DFT (r2SCAN) run on CoAl2 (space group P-62m) finished: theoretical density = 4.90 g cm⁻³, energy relative to the most stable decomposition products = 106 meV atom⁻¹, atomization energy per atom = 4.30 eV atom⁻¹, electronic DOS g(EF) = 0.31 per eV per atom
DFT (r2SCAN) run on hexagonal Sc₂Y₆La (space group P-62m, hexagonal) finished: theoretical density = 4.39 g cm⁻³
r2SCAN+rVV10 run on a-Se-Sb-Te (23 at.% Sb and 19 at.% Te, balance Se) finished: density (d) = 5.205 g cm⁻³, average bond length = 2.632 angstrom, formation energy = -0.062 eV atom⁻¹
r2SCAN+rVV10 run on a-Ge-Se-Sb (31 at.% Se and 29 at.% Sb, balance Ge) (remark: a learned potential made the glass) finished: mass per unit volume = 5.33 g cm⁻³
r2SCAN+rVV10 run on amorphous Zr62Ba38 oxide (remark: a learned potential made the glass) finished: mass per unit volume = 5.18 g cm⁻³
DFT (r2SCAN) run on orthorhombic NiMo₁₂Si₃ (space group Pmmm, orthorhombic) finished: theoretical density = 9.26 g cm⁻³, energy relative to the most stable decomposition products = 18 meV atom⁻¹, atomization energy per atom = 5.63 eV atom⁻¹, electronic DOS g(EF) = 0.45 per eV per atom
DFT (r2SCAN) run on monoclinic BiInO₂ (space group C2/c, monoclinic) finished: theoretical density = 8.838 g cm⁻³, average nearest-neighbor distance ⟨dNN⟩ = 2.216 angstrom, unit-cell parameter a = 14.35 angstrom, cell parameter along the b axis = 3.231 angstrom, c = 6.060 angstrom, ∠(a, c) of the conventional cell = 107.9 degrees
r2SCAN+U run on monoclinic Fe₂NaO₃ (space group P2₁/m, monoclinic) finished: theoretical density = 4.78 g cm⁻³
DFT (r2SCAN) run on triclinic Sc₂₄NiSe₂₄S₂₃ (space group P1, triclinic) finished: theoretical density = 4.04 g cm⁻³, energy relative to the most stable decomposition products = 119 meV atom⁻¹, atomization energy per atom = 4.85 eV atom⁻¹
hybrid DFT (HSE06) run on monoclinic Li₂SiS₃ (space group Cc, monoclinic) finished: theoretical density = 1.965 g cm⁻³, average nearest-neighbor distance ⟨dNN⟩ = 2.199 angstrom, unit-cell parameter a = 6.496 angstrom, c = 6.227 angstrom, ∠(a, c) of the conventional cell = 103.7 degrees, avg. distance from S to its 4 NNs = 2.347 angstrom; vs measured: Li2SiS3 (equilibrium orthorhombic, Cmc21): density 1.97 g/cm³ (calculated from lattice parameters)
r2SCAN+rVV10 run on orthorhombic Sn₃SiSe₄ (space group Pmc2₁, orthorhombic) finished: theoretical density = 5.61 g cm⁻³, energy relative to the most stable decomposition products = 103 meV atom⁻¹, atomization energy per atom = 3.58 eV atom⁻¹
r2SCAN+rVV10 run on Li3MgAl2 (space group P21/m) finished: theoretical density = 1.58 g cm⁻³, energy relative to the most stable decomposition products = 53 meV atom⁻¹, atomization energy per atom = 2.47 eV atom⁻¹, electronic DOS g(EF) = 0.27 per eV per atom
DFT (r2SCAN) run on SrCa3Pt6Zn2 (space group R3m) finished: theoretical density = 11.15 g cm⁻³, average nearest-neighbor distance ⟨dNN⟩ = 2.759 angstrom, unit-cell parameter a = 5.594 angstrom, c = 24.88 angstrom, avg. distance from Ca to its 16 NNs = 3.212 angstrom, avg. distance from Sr to its 16 NNs = 3.229 angstrom
DFT (r2SCAN) run on cubic GaPtPdMg (space group F-43m, cubic) finished: theoretical density = 11 g cm⁻³
DFT (r2SCAN) run on monoclinic BiSc₃SeS₅ (space group P2₁/m, monoclinic) finished: theoretical density = 4.493 g cm⁻³, average nearest-neighbor distance ⟨dNN⟩ = 2.620 angstrom, unit-cell parameter a = 10.83 angstrom, cell parameter along the b axis = 3.850 angstrom, c = 10.95 angstrom, ∠(a, c) of the conventional cell = 109.4 degrees
DFT (r2SCAN) run on GaTi2GeTe2 (space group P-4m2) finished: theoretical density = 7.02 g cm⁻³, atomization energy per atom = 4.03 eV atom⁻¹, electronic DOS g(EF) = 0.269 per eV per atom
r2SCAN+rVV10 run on anti-Ruddlesden–Popper Ca4As2O (space group I4/mmm) finished: theoretical density = 3.47 g cm⁻³, energy relative to the most stable decomposition products = -54 meV atom⁻¹, atomization energy per atom = 4.53 eV atom⁻¹
DFT (r2SCAN) run on cubic Cr₂BaO₄ (space group Fd-3m, cubic) finished: theoretical density = 5.46 g cm⁻³, energy relative to the most stable decomposition products = 218 meV atom⁻¹, atomization energy per atom = 5.31 eV atom⁻¹; vs measured: Cr2BaO4 (orthorhombic): density 4.9 g/cm³
DFT (r2SCAN) run on tetragonal Co₄Fe₂MnHf (space group P4/mmm, tetragonal) finished: theoretical density = 9.57 g cm⁻³, energy relative to the most stable decomposition products = 16 meV atom⁻¹, atomization energy per atom = 5.00 eV atom⁻¹, electronic DOS g(EF) = 0.17 per eV per atom
r2SCAN+rVV10 run on a-LaSiON (33.6 at.% La, 8.4 at.% Si, 39.4 at.% O and 18.6 at.% N) (remark: a learned potential made the glass) finished: density (d) = 5.829 g cm⁻³, E-modulus = 76.678 GPa, average coordination number of the cations = 5.842, average bond length = 2.392 angstrom, formation energy = -2.861 eV atom⁻¹
DFT (r2SCAN) run on BaSrCo2O6 (space group P4/mmm), started as P4/m finished: theoretical density = 6.338 g cm⁻³, average nearest-neighbor distance ⟨dNN⟩ = 2.085 angstrom, unit-cell parameter a = 5.476 angstrom, c = 3.833 angstrom, shortest Co nearest-neighbor distance = 1.917 angstrom
r2SCAN+rVV10 run on AgAuAs2Te2 (space group P21/c) finished: theoretical density = 7.64 g cm⁻³, energy relative to the most stable decomposition products = 45 meV atom⁻¹, atomization energy per atom = 3.01 eV atom⁻¹
DFT (r2SCAN) run on Ni4CuZn3 (space group R-3m) (remark: elastically unstable) finished: theoretical density = 9.03 g cm⁻³
DFT (r2SCAN) run on tetragonal GaIrZr₄ (space group P4/mcc, tetragonal) finished: theoretical density = 8.46 g cm⁻³
DFT (r2SCAN) run on CuSb (space group P63/mmc) finished: theoretical density = 7.98 g cm⁻³, energy relative to the most stable decomposition products = 39 meV atom⁻¹
DFT-PBEsol run on orthorhombic Ca₂LiGe₃ (space group Pnnm, orthorhombic) finished: theoretical density = 3.88 g cm⁻³, electronic DOS g(EF) = 0.18 per eV per atom
DFT (r2SCAN) run on orthorhombic Li₅Si₂B₁₂ (space group Cmcm, orthorhombic), no spin finished: theoretical density = 1.82 g cm⁻³, atomization energy per atom = 5.02 eV atom⁻¹, electronic DOS g(EF) = 0.062 per eV per atom
r2SCAN+rVV10 run on a-SiBaON (27.4 at.% Si, 16.1 at.% Ba, 27.7 at.% O and 28.8 at.% N) (remark: a learned potential made the glass) finished: density (d) = 4.086 g cm⁻³, E-modulus = 77.668 GPa, average coordination number of the cations = 5.185, average bond length = 2.297 angstrom, formation energy = -2.132 eV atom⁻¹
DFT-PBEsol run on Ce2Au2SiGe (space group P3m1), 1 + 1 superlattice finished: theoretical density = 9.992 g cm⁻³, average nearest-neighbor distance ⟨dNN⟩ = 2.702 angstrom, unit-cell parameter a = 4.323 angstrom, c = 7.956 angstrom, avg. distance from Ge to its 3 NNs = 2.523 angstrom, avg. distance from Si to its 3 NNs = 2.497 angstrom
DFT (r2SCAN) run on monoclinic Tl₂YLaTe₃S (space group Pm, monoclinic) finished: theoretical density = 6.256 g cm⁻³, average nearest-neighbor distance ⟨dNN⟩ = 3.061 angstrom, unit-cell parameter a = 7.725 angstrom, cell parameter along the b axis = 4.436 angstrom, c = 8.486 angstrom, ∠(a, c) of the conventional cell = 106.3 degrees
DFT (r2SCAN) run on tetragonal PtPdAgF₆ (space group P4₂nm, tetragonal) finished: theoretical density = 6.48 g cm⁻³
DFT (r2SCAN) run on Li4CoFeS4 (space group Cm) finished: theoretical density = 2.62 g cm⁻³, atomization energy per atom = 3.82 eV atom⁻¹